* B2 CuPd in Pm-3m, cubic: r2SCAN mean Fermi velocity ⟨v_F⟩ 4.226 10⁵ m/s, orientationally averaged unscreened plasma frequency 5.948 eV, direction-averaged ρλ 9.897 10⁻¹⁶ Ω m²
* NaMgAs in P4/nmm, -1% biaxial strain in the (001) plane: TASK m_e* 0.37 mₑ
* PdMnH2 in P4/mmm, tetragonal: r2SCAN max. atomic moment 3.49 Bohr magnetons, μ_0M 0.00 T, absolute DOS spin polarization at E_F 0.0 %, energy gain of the FM state over the most stable alternative spin configuration -100 meV per magnetic atom
* Pb2OS in P4/nmm, tetragonal: DD-RSH-CAM computed DD-RSH-CAM band gap 2.17 eV
* ordered KTa0.75Nb0.25O3 in R-3m, rhombohedral: HSE06 computed band gap E_g 3.36 eV
* NbYCa2O6 in P21/c, monoclinic: r²SCANh computed band gap E_g 4.86 eV
* BaSe3 in P-421m, tetragonal: PBEsol bulk modulus B 36 GPa
* AgAlSnS4 in Imma: r2SCAN volume 20.6 Å³ per atom
* ordered Rb0.6Na0.4LuO2 in C2/m, monoclinic: HSE06 computed E_g^dir 5.04 eV
* HfAu2Al in Fm-3m: LDA (remark: doubtful) mean Fermi velocity ⟨v_F⟩ 7.969 10⁵ m/s
* BaCO3 in R3m, rhombohedral: r²SCAN, static, by perturbation theory powder-averaged static SHG coefficient 2.46 pm/V, maximum static SHG coefficient for parallel polarizations 3.56 pm/V
* YCCl in P21/c, monoclinic: r²SCAN+rVV10 spin polarization of the current (negative for minority spin) 0.0 %, rms electron velocity at the Fermi level 4.81 10⁵ m/s, lowest intraband plasma frequency over all polarization directions 0.22 eV, ρ_0λ 42.1 10⁻¹⁶ Ω m², ρλ along the best axis 27.2 10⁻¹⁶ Ω m², maximum directional plasma frequency ω_p,max 3.16 eV
* YGa2N3 in I-4m2, tetragonal: PBEsol Hill-averaged shear modulus G_H 34.31 GPa, Young's modulus (Voigt–Reuss–Hill average) 95.77 GPa, elastic stiffness constant C11 270.6 GPa, elastic stiffness constant C12 60.68 GPa, elastic stiffness constant C13 126.9 GPa
* ZnLa in Pm-3m, on the lattice of MgLa: PBEsol Debye temperature derived from elastic moduli 197.8 K
* RhPdTe2 in P-3m1, trigonal: r²SCAN+rVV10 ρ_calc 9.08 g cm⁻³, energy relative to competing phases 165 meV atom⁻¹, atomisation energy per atom 4.08 eV/atom, N(E_F) 0.44 per eV per atom
* MoNbO5Cl in Pm, monoclinic: r²SCAN+rVV10 magnetic moment 0.00 μB per atom
* SrPtPb in Pnma: r2SCAN ρ_calc 10.51 g cm⁻³, energy relative to competing phases -28 meV atom⁻¹, N(E_F) 0.42 per eV per atom
* CdZrB2O6 in R-3, rhombohedral: HSE06 computed band gap E_g 5.79 eV
* LiSnBr3 in R3c: PBEsol high-frequency dielectric constant 4.96, lowest zone-center optical phonon frequency 49 cm-1, maximum zone-center phonon frequency with LO-TO splitting 262 cm-1, average frequency of the IR-active modes 71 cm-1
* Fe3F8 in Amm2, orthorhombic: r²SCAN+U ΔH_f -2.56 eV/atom
* NaZn2InTe4 in Pmn21, temperature: 300: Boltzmann equation in PET-MAD, on a structure that the potential relaxed and DFT didn't direction-averaged lattice thermal conductivity at 300 K from the phonon BTE with a machine-learning interatomic potential 1.77 W/(m K), lattice thermal conductivity (LTC) along the highest-LTC direction, MLFF-based BTE, 300 K 2.01 W/(m K), Boltzmann-transport lattice thermal conductivity κ_l along the poorest-conducting direction at 300 K from a machine-learned force field 1.48 W/(m K), lattice thermal conductivity anisotropy ratio κ_max/κ_min at 300 K (BTE, machine-learned potential) 1.36, isotropic average of κ_l at 300 K in the absence of isotopic disorder (MLFF-based Boltzmann transport calculation) 1.79 W/(m K), avg. phonon linewidth/frequency (300 K, BTE, ML potential) 1.8 %
* TiHfCN in P4/mmm, tetragonal: PBE ΔH_f -1.37 eV/atom
* rhombohedral MoB2: PBEsol electron-phonon-coupling-weighted log-average phonon energy 37.1 meV, defect-free London length λ_L 37 nm, coherence length ξ of the defect-free superconductor 1858 nm, twice the first moment of the Eliashberg function α²F(ω) 872 meV², μ₀H_c(0 K) 4 mT
* InTcSc2 in P4/mmm, tetragonal: PBEsol with the coupling to phonons linear specific heat coefficient 14.62 mJ/(mol K²)
* Al2Ru3ReLu2 in Pn-3m, cubic: r2SCAN ρ_calc 11.71 g cm⁻³, energy relative to competing phases 289 meV atom⁻¹, atomisation energy per atom 5.56 eV/atom, N(E_F) 0.90 per eV per atom
* RbHI2 in I4/mcm: at 0 K, the Pockels tensor largest component of the clamped Pockels tensor 0.00 pm/V, clamped n³r/ε in the optimal direction (ε parallel to the applied field) 0.00 pm/V, maximum n³r (clamped) 0.00 pm/V
* BaSrHf2O6 in Imm2: r2SCAN ΔH_f -3.64 eV/atom
* GaZnNi3Si in P-6m2, hexagonal: r2SCAN magnetic moment 0.00 μB per atom
* MgCu2O4 in P-1, triclinic: r2SCAN ρ_calc 4.58 g cm⁻³, energy relative to competing phases 63 meV atom⁻¹, atomisation energy per atom 4.21 eV/atom, N(E_F) 0.04 per eV per atom
* α-SnO in P4/nmm: vdW-DF3-opt2 ρ_calc 6.27 g cm⁻³, energy relative to competing phases -33 meV atom⁻¹ [lab value: density 6.398 g/cm³ (romarchite, X-ray density)]
* CuThAgS3 in Cmcm, orthorhombic, lattice parameters set to KThCuS3 values: PBEsol computed smallest direct gap 1.801 eV
* HfTiTc in I4mm: PBEsol with the coupling to phonons linear specific heat coefficient 15.92 mJ/(mol K²)